DFT results

- C10H16N2O3Se4 (C2/c): SCAN+rVV10 volume of the conventional unit cell (140 atoms) 1504 Å³
- NiAl2 (C2/m): DFT (PBEsol) volume of the conventional unit cell 159.9 Å³, number of formula units Z 4
- 4H-SnSe2 (P63mc): r2SCAN+rVV10 volume of the conventional unit cell (6 atoms) 157.9 Å³
- Na2BrI (R-3m): HSE06 hybrid DFT volume of the conventional unit cell (hexagonal axes) 362.7 Å³, number of formula units Z 3, volume per atom 30.22 Å³
- ReMn6Ir6 (Immm): r2SCAN meta-GGA volume of the conventional unit cell (Z = 2) 359.3 Å³
- CrHf4N3 (Pbcm): r2SCAN meta-GGA volume of the conventional unit cell 441.0 Å³, number of atoms in the cell 32, volume per atom 13.78 Å³
- rubidium sulfide (Rb2S) (Pnma): r2SCAN+rVV10 volume of the conventional unit cell 409.0 Å³, number of formula units Z 4
- Ba3IrBr3 (Pm-3m): r2SCAN+rVV10 volume of the conventional unit cell (Z = 1) 260.9 Å³
- BaCaBeSb2 (Cmc21): r2SCAN meta-GGA volume of the conventional unit cell (Z = 4) 602.8 Å³
- YPdAu4 (F-43m): HISS volume of the conventional unit cell 458.9 Å³, number of atoms in the cell 24
- cesium hexafluorogermanate (Cs2GeF6) (P-3m1): HSE06 hybrid DFT volume of the conventional unit cell (Z = 1) 171.8 Å³
- diamond-cubic germanium (Fd-3m): GFN1-xTB (tight binding) volume of the conventional unit cell (8 atoms) 195.0 Å³
- HoNiHg (Cmcm): r2SCAN meta-GGA volume of the conventional unit cell (12 atoms) 236.3 Å³, volume per atom 19.69 Å³
- Cd8Ga7SbP8S8 (P1): r2SCANh volume of the conventional unit cell 735.7 Å³, number of atoms in the cell 32, volume per atom 22.99 Å³
- BaSnTi2O6 (Amm2): r2SCAN meta-GGA volume of the conventional unit cell 257.9 Å³, number of formula units Z 2
- TaPt3 (Pm-3m): EAM (force field) volume of the conventional unit cell 63.38 Å³, number of atoms in the cell 4
- hafnium silicate (HfSiO4) (P-421m): r2SCAN meta-GGA volume of the conventional unit cell (Z = 2) 120.7 Å³
- BiSbS (P-3m1): r2SCAN+rVV10 volume of the conventional unit cell (Z = 6) 515.0 Å³, volume per atom 28.61 Å³
- Sr4InGe3 (Imm2): r2SCAN meta-GGA volume of the conventional unit cell (Z = 2) 490.9 Å³
- Ta5VCr2 (I4/mmm): r2SCAN meta-GGA volume of the conventional unit cell 253.2 Å³, number of atoms in the cell 16, volume per atom 15.83 Å³
- Ge2Po (Cmcm): r2SCAN+D4 volume of the conventional unit cell 346.9 Å³, number of formula units Z 4
- Sc2SbSe (P4/mmm): mBEEF volume of the conventional unit cell (Z = 1) 92.31 Å³
- Co4(TeO6)(TeO3) (P-3): r2SCAN+U+rVV10 volume of the conventional unit cell (30 atoms) 359.1 Å³
- SnGeTe2 (P4/mmm): SevenNet-l3i5 (machine-learned potential) volume of the conventional unit cell 120.8 Å³, number of formula units Z 1
- Y3ScIn4Al4N12 (P3m1): r2SCAN meta-GGA volume of the conventional unit cell (Z = 1) 278.2 Å³, volume per atom 11.59 Å³
- Lu2MgNiCd (Cmcm): r2SCAN meta-GGA volume of the conventional unit cell 435.0 Å³, number of formula units Z 4
- AsTe (I4/mmm): r2SCAN meta-GGA volume of the conventional unit cell (8 atoms) 219.9 Å³, volume per atom 27.49 Å³
- LaNi2Ir3 (P6/mmm): DFT (PBEsol) volume of the conventional unit cell 95.52 Å³, number of formula units Z 1, volume per atom 15.92 Å³
- In3AlS6 (Cm): HSE06+D3 volume of the conventional unit cell 455.6 Å³, number of atoms in the cell 20
- FeB (P-6m2): HSE06 hybrid DFT volume of the conventional unit cell (2 atoms) 15.64 Å³
- Li2BaPb (F-43m): r2SCAN meta-GGA volume of the conventional unit cell (Z = 4) 488.2 Å³
- Al2Te3 (R3): CHGNet 0.3.0+D3(BJ) (machine-learned potential) volume of the conventional unit cell (hexagonal axes) 912.4 Å³, number of formula units Z 6